Calculated properties

Compound	Symmetry	System	Functional	Result	measured
Ga2ZnSr2	C2/m, No. 12	-	r²SCAN	E above hull 31 meV atom⁻¹; cohesive energy of the solid 2.57 eV per atom; DOS(EF) 0.58 per eV per atom; bare Sommerfeld coefficient 6.80 mJ/(mol K²); mass density 4.81 g/cm3	-
Pt3Co	C2/m, No. 12	biaxially strained by +1.2% in the (001) plane	PBEsol+DMFT	γ 78.84 mJ/(mol K²)	-
RuPd5	Cmmm, No. 65	-	PBEsol+DMFT	γ 34.368 mJ/(mol K²)	-
ZnNaAs	P4/nmm, No. 129	-	r²SCAN	constant-volume heat capacity at 50 K 25.8 J/(mol K); constant-volume heat capacity at 100 K 53.4 J/(mol K); constant-volume heat capacity at 200 K 68.4 J/(mol K); constant-volume heat capacity at 298 K 71.7 J/(mol K); constant-volume heat capacity at 600 K 74.1 J/(mol K); constant-volume heat capacity at 1000 K 74.7 J/(mol K)	-
LaPt2Al5	Immm	-	r²SCAN	E above hull 12 meV atom⁻¹; cohesive energy of the solid 5.13 eV per atom; DOS(EF) 0.26 per eV per atom; bare Sommerfeld coefficient 4.96 mJ/(mol K²); mass density 7.38 g/cm3; ΔHf (incl. SOC) -0.966 eV per atom	-
AlPdZrLi	P42/mmc, No. 131	-	PBEsol+DMFT	γ 4.432 mJ/(mol K²)	-
Sn3Zn2Ba3	Cmcm, No. 63	-	r²SCAN	E above hull 59 meV atom⁻¹; cohesive energy of the solid 2.98 eV per atom; DOS(EF) 0.03 per eV per atom; bare Sommerfeld coefficient 0.56 mJ/(mol K²); mass density 5.90 g/cm3; ΔHf (incl. SOC) -0.631 eV per atom	-
Y8CN3S3	R-3m, No. 166	-	r²SCAN	E above hull 26 meV atom⁻¹; cohesive energy of the solid 6.05 eV per atom; DOS(EF) 0.33 per eV per atom; bare Sommerfeld coefficient 11.6 mJ/(mol K²); mass density 5.07 g/cm3	-
GaPd2Dy2	Immm, No. 71	-	a learned potential, harmonic, on a structure that the potential relaxed and DFT didn't	ω_upper/ω_lower of the lowest phonon gap (MLIP, 1 if none) 1.05; zero-point vibrational energy (ZPVE) from a machine-learning interatomic potential 20.6 meV atom⁻¹; vibrational entropy at 298 K by a learned potential 215.0 J/(mol K)	-
Pt3Ni	I4/mmm	(100) surface, 7.7 Å film	PBEsol+DMFT	γ 22.028 mJ/(mol K²)	-
InNi3Ge2	P6/mmm, No. 191	-	r²SCAN	E above hull 0.0 meV atom⁻¹; cohesive energy of the solid 4.29 eV per atom; DOS(EF) 0.27 per eV per atom; bare Sommerfeld coefficient 3.84 mJ/(mol K²); mass density 8.20 g/cm3	-
MnNiZn	Imm2	-	r²SCAN	E above hull 16 meV atom⁻¹; cohesive energy of the solid 3.34 eV per atom; DOS(EF) 0.33 per eV per atom; bare Sommerfeld coefficient 2.31 mJ/(mol K²); mass density 7.82 g/cm3	-
MoTi3CN	Amm2, No. 38	-	PBEsol+DMFT	γ 9.108 mJ/(mol K²)	-
Pt5Sc4Ca	P4/mmm, No. 123	-	r²SCAN	E above hull 1 meV atom⁻¹; cohesive energy of the solid 5.92 eV per atom; DOS(EF) 0.48 per eV per atom; bare Sommerfeld coefficient 11.3 mJ/(mol K²); mass density 10.79 g/cm3; ΔHf (incl. SOC) -1.223 eV per atom	-
CuSb2Xe4F20	I-4, No. 82	-	r²SCAN+rVV10	constant-volume heat capacity at 50 K 200 J/(mol K); constant-volume heat capacity at 100 K 340 J/(mol K); constant-volume heat capacity at 200 K 494 J/(mol K); constant-volume heat capacity at 298 K 567 J/(mol K); constant-volume heat capacity at 600 K 643 J/(mol K); constant-volume heat capacity at 1000 K 662 J/(mol K)	-
IrHf6Se2	P-62m, No. 189	-	r²SCAN	E above hull 140 meV atom⁻¹; cohesive energy of the solid 6.35 eV per atom; DOS(EF) 0.48 per eV per atom; bare Sommerfeld coefficient 10.26 mJ/(mol K²); mass density 13.56 g/cm3; ΔHf (incl. SOC) -0.755 eV per atom	-
SnRu	Pm-3m, No. 221	-	PET-OMAD-S (machine-learned potential)	direction-averaged CLTE at 300 K 10.56 10⁻⁶/K; Grüneisen parameter at 300 K 2.275; Cp(300 K) 48.72 J/(mol K); 298.15 K entropy 69.60 J/(mol K)	-
Al3Mn2Ti3	Immm, No. 71	-	r²SCAN	E above hull 37 meV atom⁻¹; cohesive energy of the solid 4.26 eV per atom; DOS(EF) 0.60 per eV per atom; bare Sommerfeld coefficient 11.36 mJ/(mol K²); mass density 4.53 g/cm3	-
InRh6Ir	P4/mmm, No. 123	+3% strain applied along the [001] axis	PBEsol+DMFT	γ 19.304 mJ/(mol K²)	-
VMgGe	P4/nmm, No. 129	under 2 GPa	PBEsol+DMFT	γ 4.395 mJ/(mol K²)	-
Cu4PtNb	F-43m, No. 216	biaxially strained by -1.6% in the (110) plane	PBEsol+DMFT	γ 10.542 mJ/(mol K²)	-
Ba2Au4InBi3	P-4m2	-	r²SCAN+rVV10	E above hull 42 meV atom⁻¹; cohesive energy of the solid 3.57 eV per atom; DOS(EF) 0.33 per eV per atom; bare Sommerfeld coefficient 7.9 mJ/(mol K²); mass density 10.76 g/cm3; ΔHf (incl. SOC) -0.552 eV per atom	-
SnZnNb4C2	P-6m2, No. 187	(11-20) facet, d_slab = 6.3 Å	PBEsol+DMFT	γ 22.072 mJ/(mol K²)	-
Ti2Sc2O7	C2/m, No. 12	-	PET-OMAD-S (machine-learned potential)	direction-averaged CLTE at 300 K 0.598 10⁻⁶/K; Grüneisen parameter at 300 K 0.100; Cp(300 K) 206.0 J/(mol K); 298.15 K entropy 195.7 J/(mol K)	-
ZrMg4	I4/mmm, No. 139	-	r²SCAN	E above hull 16 meV atom⁻¹; cohesive energy of the solid 2.50 eV per atom; DOS(EF) 0.48 per eV per atom; bare Sommerfeld coefficient 5.70 mJ/(mol K²); mass density 2.81 g/cm3	-
AlBeNa3Si2O8	P21212, No. 18	-	r²SCAN	vibrational contribution to the entropy at 50 K 10 J/(mol K); vibrational contribution to the entropy at 100 K 52 J/(mol K); vibrational contribution to the entropy at 200 K 152 J/(mol K); vibrational contribution to the entropy at 298 K 240 J/(mol K); vibrational contribution to the entropy at 600 K 446 J/(mol K); vibrational contribution to the entropy at 1000 K 621 J/(mol K)	-
RhNiTe	F-43m, No. 216	-	PBEsol+DMFT	γ 10.494 mJ/(mol K²)	-
WB	Cmcm, No. 63	spin-orbit: if heavy	Eliashberg theory (on r²SCAN's linear response, with PBEsol's spin-orbit correction)	isotropic Eliashberg Tc 10.0 K; r2SCAN superconducting critical temperature from the anisotropic Eliashberg equations with any spin–orbit coupling (SOC) correction applied 10.4 K; electron-phonon coupling strength 0.94; logarithmic moment ω_log of the Eliashberg spectral function at the r2SCAN level, after any spin-orbit correction 17.4 meV; γ (r2SCAN, with SOC correction if any) 3.59 mJ/(mol K²); λL (clean limit) 48 nm	WB (I41/amd): superconducting temperature 4.3 K, Sommerfeld coefficient 2.12 mJ/(mol K²)
CoIrZr	Imma, No. 74	-	PBEsol+DMFT	γ 11.034 mJ/(mol K²)	-
La2Co17	R-3m	-	PBEsol+DMFT	γ 342.2 mJ/(mol K²)	-
BiAlB2O6	C2, No. 5	-	r²SCAN, harmonic, at constant volume	constant-volume heat capacity at 298 K (r2SCAN, harmonic approximation) 154 J/(mol K)	-
In5Se8	F-43m	-	r²SCAN+rVV10	E above hull 62 meV atom⁻¹; cohesive energy of the solid 3.27 eV per atom; DOS(EF) 0.80 per eV per atom; bare Sommerfeld coefficient 24.4 mJ/(mol K²); mass density 5.77 g/cm3	-